Task: estimate the SCAN result for monoclinic Fe2NiRu [P2/m, No. 10] (remark: another spin order may be lower).
Answer: magnetic moment 6.48 μB/formula unit

Task: estimate the r²SCAN+rVV10 result for cubic AmBr6Cs2Cu [Fm-3m, No. 225].
Answer: magnetic moment 6.0 μB/formula unit

Q: What does r2SCAN meta-GGA give for rhombohedral FeGaGe2 [R-3m, No. 166] (remark: the magnetic order is undecided)?
A: The magnetic moment is 2.45 μB/formula unit.

Task: estimate the r2SCAN meta-GGA result for NaBH4S4 [Cc].
Answer: magnetic moment 0.00 μB/formula unit

Task: estimate the r2SCAN meta-GGA result for tetragonal BaSn4 [I-4m2, No. 119].
Answer: magnetic moment 0.00 μB/formula unit

Q: What does r2SCAN meta-GGA give for monoclinic Ga3Ni8Sn10Zn3 [P2, No. 3]?
A: The magnetic moment is 0.00 μB/formula unit.

Q: What does r²SCAN+U give for orthorhombic CaMn2O4 [Fddd, No. 70]?
A: The magnetic moment is 0.00 μB/formula unit.

Task: estimate the r²SCAN+U result for orthorhombic KCuCl3 (potassium trichlorocuprate(II)) [Cmcm, No. 63].
Answer: magnetic moment 0.00 μB/formula unit

Q: What does r²SCAN+rVV10 give for orthorhombic Cu4Sn4Tb3 [Immm, No. 71] (remark: 4f moments left out)?
A: The magnetic moment is 0.00 μB/formula unit.

Task: estimate the r²SCAN+rVV10 result for Mn4Si7 [P-4c2].
Answer: magnetic moment 0.00 μB/formula unit

Task: estimate the r2SCAN meta-GGA result for tetragonal CsGdS4 [P4/nbm, No. 125].
Answer: magnetic moment 0.00 μB/formula unit

Task: estimate the HSE03 result for rhombohedral FeGaO6Sb2 [R3, No. 146] (remark: not the ground state).
Answer: magnetic moment 5.0 μB/formula unit

Q: What does DFT (PBE) give for KRbNiO2 [Cmcm] (remark: another spin order may be lower)?
A: The magnetic moment is 2.0 μB/formula unit.

Q: What does r²SCAN+rVV10 give for tetragonal GeNiOPo [P4/nmm, No. 129]?
A: The magnetic moment is 0.25 μB/formula unit.

Q: What does r2SCAN meta-GGA give for orthorhombic AsAuMgRb2 [Cmcm, No. 63]?
A: The magnetic moment is 0.00 μB/formula unit.

Q: What does HSEsol give for tetragonal AgInMg2Te4 [P-42m, No. 111]?
A: The magnetic moment is 0.00 μB/formula unit.

Task: estimate the r2SCAN meta-GGA result for orthorhombic Cu5Ga3La [Cmcm, No. 63].
Answer: magnetic moment 0.00 μB/formula unit

Q: What does r²SCAN+U give for monoclinic Cu2O10P2U [C2/m, No. 12]?
A: The magnetic moment is 0.00 μB/formula unit.

Q: What does r²SCAN+rVV10 give for orthorhombic HgIn5Ni6 [Pmm2, No. 25]?
A: The magnetic moment is 0.00 μB/formula unit.

Q: What does r2SCAN meta-GGA give for tetragonal B2Ir3Zn [P4_2/mmc, No. 131]?
A: The magnetic moment is 0.00 μB/formula unit.

Task: estimate the r²SCAN+D4 result for rhombohedral Al4O11V2 [R32, No. 155].
Answer: magnetic moment 0.00 μB/formula unit

Q: What does r2SCAN meta-GGA give for orthorhombic Ba2N3Nb [Cmc2_1, No. 36]?
A: The magnetic moment is 0.00 μB/formula unit.

Q: What does DFT (PBE) give for spinel nickel chromite [Fd-3m, No. 227]?
A: The magnetic moment is 4.00 μB/formula unit.

Task: estimate the r²SCAN+rVV10 result for hexagonal NbO2F (niobium dioxyfluoride) [P-6m2, No. 187].
Answer: magnetic moment 0.00 μB/formula unit

Q: What does r2SCAN meta-GGA give for Cr2MoO9 [P4/mmm]?
A: The magnetic moment is 0.30 μB/formula unit.

Q: What does r2SCAN meta-GGA give for tetragonal BaCoLaMg2 [P4/mmm, No. 123]?
A: The magnetic moment is 0.00 μB/formula unit.

Q: What does r²SCAN+U give for tetragonal MnMoO4 (manganese molybdate) [I4_1/a, No. 88]?
A: The magnetic moment is 0.00 μB/formula unit.

Q: What does r2SCAN meta-GGA give for orthorhombic NiPS [Pca2_1, No. 29]?
A: The magnetic moment is 0.00 μB/formula unit.

Task: estimate the r2SCAN meta-GGA result for orthorhombic Ir2Y2Zn [Immm, No. 71].
Answer: magnetic moment 0.00 μB/formula unit

Q: What does DFT (PBEsol) give for trigonal Gd2O2Se (gadolinium oxyselenide) [P-3m1, No. 164] (remark: other calculations of this phase find no net moment)?
A: The magnetic moment is 14.0 μB/formula unit.

Q: What does r2SCAN meta-GGA give for HfFeSi3 [Pba2]?
A: The magnetic moment is 0.00 μB/formula unit.

Q: What does r²SCAN+U give for orthorhombic NiSeO4 (nickel selenate) [Cmcm, No. 63]?
A: The magnetic moment is 0.00 μB/formula unit.